Hole transport in LiCa2SiN3 (P21/c, No. 14) was studied in r2SCAN + spin-orbit coupling, where its maximum PF/τ at room temperature equals 16 ×10¹⁰ W/(m K² s), its maximum PF/τ at 600 K equals 16 ×10¹⁰ W/(m K² s) and its maximum PF/τ at 900 K equals 15 ×10¹⁰ W/(m K² s).
Within r2SCAN+rVV10, Ga2ZrF6 (C2/m, No. 12) is found to have a m_dh* of 1.8 m_e, a N_v at room temperature of 6.2e+19 per cm³ and an E(VB) − E(VB−1) of 2.51 eV.
Within r2SCAN+rVV10 with HSE06 band edges, single-layer GaTe supported on TaSe2 (remark: this method failed a lab check: a barrier's change between two contacts, against spectra) is found to have a Schottky barrier to the conduction band of 1.66 eV and a Schottky barrier to the valence band of 0.459 eV.
Ca3Pd3TlPb2 (Amm2, No. 38) was studied in r²SCAN, where its calculated E_gap equals 0.00 eV.
TmInSnCl6 (P312, No. 149) was studied in r2SCAN+rVV10, where its formation energy from the elements equals -1.79 eV/atom.
Within PBEsol+D3, GeInBiSe (P3m1, No. 156) (remark: doubtful: it includes the strain energy of another functional's geometry) is found to have a formation energy from the elements of -0.16 eV/atom.
The (010) surface of In2Ga2P3As (Cm) (10.1 Å film) was studied in r2SCAN+D3(BJ), where its valence band maximum below the vacuum level equals 5.44 eV.
Within r2SCAN+rVV10, alpha-hafnium nitride bromide (at 300 K) is found to have a lattice thermal conductivity κ_L of 9.3 W/(m K), a lattice thermal conductivity without isotope scattering of 9.4 W/(m K), a lattice thermal conductivity at a grain size of 100 nm of 6.3 W/(m K), a lattice thermal diffusivity α_L of 5.7 mm²/s, a C_V of 1.63 MJ/(m³ K) and a heat-capacity-weighted anharmonic linewidth-to-frequency ratio in percent of 1.4.
La8N5 (C2/m, No. 12) was studied in r²SCAN, where its nearest-neighbour bond length d(La–N) equals 2.51 Å.
Within HSE06+D3, carbon bisulfide (CS2) (Pnma, No. 62) (at 1 GPa) is found to have a maximum distance from S to its first-shell neighbors of 1.541 Å and a volumetric strain of -15.50 %.
N incorporated on the Te sublattice in hexagonal zinc telluride (P63mc, No. 186) was studied in HSE06, where its transition level ε(0/-) measured from the VBM equals 0.09 eV and its transition level ε(0/-) measured down from the CBM equals 2.26 eV.
Rh3B (Cmcm, No. 63) was studied in r²SCAN, where its unscreened plasma energy of the conduction electrons equals 4.91 eV, its lowest bare plasma energy over all polarisations equals 3.91 eV, its plasmonic quality factor −ε_1/ε_2 at 633 nm equals 0.49, its total solar absorptance of an opaque surface equals 28 %, its T_vis of a 10 nm film equals 17 % and its spectral width of the hyperbolic regime equals 0.00 eV.
SrFeF5 (P21/c, No. 14) was studied in r2SCAN+U, where its energy above hull (E_hull) equals 0.0 meV per atom and its calculated density equals 4.22 g cm⁻³.
InTi4N2S (P-6m2, No. 187) was studied in r²SCAN, where its bulk resistivity at room temperature equals 33.0 micro-ohm cm.
Within r²SCAN, magnesium pyrovanadate (Mg2V2O7) (C2/c, No. 15) is found to have a specific isochoric heat capacity c_v at T = 298 K of 0.744 J g⁻¹ K⁻¹.
CeNH (F-43m, No. 216) was studied in r²SCAN, where its energy above hull (E_hull) equals 0.0 meV per atom, its cohesion energy equals 4.90 eV/atom and its calculated density equals 6.46 g cm⁻³.
Within r²SCAN, the Nb5TcNi2B6(20-3) surface (Cm, No. 8) (no spin) is found to have a surface energy of 3.33 J m-2.
the MnSn4(112) surface (I4/mmm, No. 139) was studied in r2SCAN+rVV10, where its surface energy equals 0.73 J m-2.
Within r²SCAN, Y3MgZn2 (P4/mmm, No. 123) is found to have a Mg local moment of 0.03 μB.
Within r²SCAN, Ca2Ir4ZnSi3 (P-4m2, No. 115) is found to have a formation energy from the elements of -0.88 eV/atom.
Within r2SCAN+U, MgFeF5 (P21/c, No. 14) is found to have a nearest-neighbour bond length d(Fe–F) of 1.86 Å and a nearest-neighbour bond length d(Mg–F) of 1.93 Å.
Cs3Ca2PaSe6 (C2/m) was studied in r2SCAN+rVV10, where its energy above hull (E_hull) equals 0.0 meV per atom, its cohesion energy equals 4.36 eV/atom, its calculated density equals 4.99 g cm⁻³ and its ΔE_f with SOC equals -1.876 eV/atom.
Cu3PSSe3 (Cm, No. 8) was studied in PET-OMat-S (machine-learned potential), where its isotropic shear modulus μ (Hill approximation) equals 30.76 GPa, its E_Hill equals 80.40 GPa, its Poisson's ratio (Voigt–Reuss–Hill average) equals 0.307, its isotropic aggregate V_P equals 4.665 km/s, its transverse acoustic velocity v_T in polycrystalline form equals 2.463 km/s and its Θ_D (elastic) equals 301.6 K.
K2ReS4 (P21/m, No. 11) was studied in r2SCAN+rVV10, where its average volume per atom equals 26.9 Å³ per atom.